r2SCAN run on L12 LaPd3 (Pm-3m) (remark: without LO-TO splitting) finished: highest zone-center phonon frequency = 150 cm⁻¹
the study of a defect (r2SCAN, against HSE06's band edges) run on ZnHfN2 (P3m1), interstitial C finished: defect's formation energy in mid-gap, under the growth that favours it = 4.13 eV, interstitial's formation energy in mid-gap, from its element = 4.13 eV
r2SCAN+rVV10 run on monoclinic SnMnBi₂S₆ (No. 7) finished: largest atomic moment = 4.21 μB, magnetisation = 0.00 T, lead of parallel spins over the best other order = -33 meV per magnetic atom
r2SCAN run on monoclinic Dy₄B₄O₁₁F₂ (No. 15) (remark: 4f levels left out) finished: energy above hull = 34 meV/atom, density = 7.25 g/cm³